DFT results

formula & symmetry & theory & result \\
\hline
Mg4HfGeO8 & C2/m, monoclinic & SevenNet-l3i5 (machine-learned potential) & cell volume V 319.0 Å³; number of formula units Z 2 \\
PdCu2Zn2 & R-3m & optB88-vdW & cell volume V (hexagonal axes, Z = 3) 206.2 Å³ \\
Sr3Ga2O6 & Pbcn, orthorhombic & DFT (r2SCAN) & unit cell volume 800.8 Å³; number of formula units Z 4 \\
Tl2PbPuS4 & P2/m, monoclinic & r²SCAN+rVV10 & volume of the conventional unit cell (Z = 1) 216.1 Å³; volume per atom 27.01 Å³ \\